Within diffusion Monte Carlo on cohesion (with LDA's fixed nodes, against r²SCAN+rVV10), HBr phase III is found to have a correction by diffusion Monte Carlo to the cohesive energy of -0.01 eV per atom.